Simulation summary

## Cs2PaF7 (20-1)/RbAlF4 (111), fit 2
r2SCAN+rVV10 results
ideal work of separation (W_sep): 0.746 J m-2
shortest interatomic distance across the interface: 1.83 Å
interface dipole: -0.819 eV

## WC (10-11)/Cu (111), fit 3
r2SCAN+rVV10 results
ideal work of separation (W_sep): 3.54 J m-2
shortest interatomic distance across the interface: 2.15 Å
contact potential difference Φ(film) − Φ(substrate): -0.761 eV

## HoMg (110)/MgAu (110)
r2SCAN+rVV10 results
ideal work of separation (W_sep): 2.25 J m-2
shortest interatomic distance across the interface: 2.80 Å
contact potential difference Φ(film) − Φ(substrate): -0.404 eV

## CuSe2 (010)/MnPt (110)
r2SCAN+rVV10 results
ideal work of separation (W_sep): 2.02 J m-2
shortest interatomic distance across the interface: 2.45 Å
contact potential difference Φ(film) − Φ(substrate): 0.58 eV

## BAs (111)B/InSe (0001) (P-6m2)
r2SCAN+rVV10 results
ideal work of separation (W_sep): 0.24 J m-2
shortest interatomic distance across the interface: 3.50 Å

## Te (10-10)/RuSb2 (010)
r2SCAN+rVV10 results
ideal work of separation (W_sep): 0.82 J m-2
shortest interatomic distance across the interface: 2.60 Å
interface dipole: -0.35 eV

## RbN3 (001)/orthorhombic BaTiO3 (100)
r2SCAN+rVV10 results
ideal work of separation (W_sep): 0.65 J m-2
shortest interatomic distance across the interface: 2.27 Å
interface dipole: -0.18 eV

## TiAl (101) in contact with PdCoO2 (01−12)
r2SCAN+rVV10 results
remark: this method failed its lab check
separation work: 3.61 J m-2
W_adh (upper limit 2 × metal surface energy): 3.61 J m-2
Young's contact angle: 40 degrees